Computed values

O3 Se1 Zn1 (space group Pnma), substitutional C on the O site, Wyckoff 8d, x = 0.19, y = 0.08, z = 0.37 by r²SCAN with HSE06 band edges (remark: further charges may be stable) -> transition level above valence band (-1/-2) 2.78 eV, transition level below conduction band (-1/-2) 2.40 eV
Ga2 O4 Sr1 (space group P21), antisite Ga on the Sr sublattice, site 2a: 0.2 0 0.04 by r²SCAN with HSE06 band edges -> transition level above valence band (+1/0) 3.33 eV, transition level below conduction band (+1/0) 1.47 eV, transition level above valence band (0/-1) 3.56 eV, transition level below conduction band (0/-1) 1.25 eV
Ba2 O16 Zr7 (space group R-3), substitutional Al on the Zr site, at (0.0, 0.37, 0.88), Wyckoff 18f by r²SCAN with HSE06 band edges (remark: further charges may be stable) -> transition level above valence band (0/-1) 1.10 eV, transition level below conduction band (0/-1) 4.32 eV
fischesserite Ag3AuSe2, H in an interstitial position by HSE06 -> transition level above valence band (+1/0) 0.89 eV, transition level below conduction band (+1/0) 0.00 eV